Simulation summary

r2SCAN run on Ag3SiS4 (I-42m) finished: wavelength of the dip in reflectivity = 700 nm, reflectance at the dip = 5 %
r2SCAN run on SrNiAuGa (R3m) finished: volumetric mass density = 7.941 g/cm³, average nearest-neighbor distance = 2.660 Å, lattice parameter a = 4.321 Å, c-axis length = 16.02 Å, ⟨d_NN⟩ (Au site, 6-fold coordination) = 2.620 Å
PBEsol run on Au2InSnSb2 (R3m) finished: lattice parameter a = 4.685 Å, c-axis length = 23.63 Å, volumetric mass density = 9.662 g/cm³, average nearest-neighbor distance = 2.871 Å
HSE06 run on HfSiO4 (I41/amd), B on Si's site next to La on Hf's site (remark: the host may rearrange around B_Si–La_Hf(+1)) finished: binding energy (p-type limit, E_F = E_v, positive if bound) = 0.95 eV
r2SCAN run on Sr8Ag2In (C2/m) finished: Sr-4d N(E_F) per eV per Sr atom = 0.64, Ag-4d N(E_F) per eV per Ag atom = 0.020, In-5s N(E_F) per eV per In atom = 0.019, In-5p N(E_F) per eV per In atom = 0.85
r2SCAN+rVV10 shifted to the HSE06 gap run on RbHg2InTe4 (I222) finished: n(0) = 2.71, ion-clamped dielectric constant = 7.36, real part of the complex refractive index at 589 nm = 3.19, long-wavelength refractive-index anisotropy = 0.633, double refraction for 589 nm light = 0.957, direct absorption onset at α = 1 μm⁻¹ = 2.16 eV
r2SCAN+U+rVV10 run on Rb3Cu2MnBr8 (P-3m1) finished: average atomic basin volume of rubidium from Bader analysis = 29.6 Å3, average atomic basin volume of copper from Bader analysis = 15.0 Å3, average atomic basin volume of manganese from Bader analysis = 11.8 Å3, average atomic basin volume of bromine from Bader analysis = 38.8 Å3
r2SCAN+U run on VO2 (C2/m) finished: electron effective mass m_n* (density of states) = 4.4 mₑ, 300 K effective density of conduction-band states N_C = 2.3e+20 cm^-3, energy separation to the next conduction band of the same spin = 0.05 eV, energy distance to the bottom of the conduction band of opposite spin = 0.82 eV, hole effective mass m_p* = 3.5 mₑ, valence band DOS mass = 2.6 mₑ
MS-B86bl run on V3GaC (Pm-3m), with the lattice vectors of Ti3GaC finished: total magnetic moment per atom = 0.9 μB/atom
r2SCAN run on YWN3 (Pmc2_1) finished: E_hull = 37 meV per atom, atomization energy per atom = 6.48 eV atom⁻¹, volumetric mass density = 8.07 g/cm³, formation energy E_f calculated with spin–orbit coupling (SOC) = -1.174 eV atom⁻¹
r2SCAN+rVV10 run on P63/mmc Cd(0001) on P-3m1 CaZn2P2(0001) finished: shortest distance across the interface = 2.74 Å, interface dipole potential step ΔV = -0.45 eV
PBEsol run on rock-salt zirconium carbide (Fm-3m), uniaxially strained by +2% along [111] finished: wavenumber of the lowest-lying optical phonon at the Brillouin zone centre (negative if imaginary) = 424.4 cm⁻¹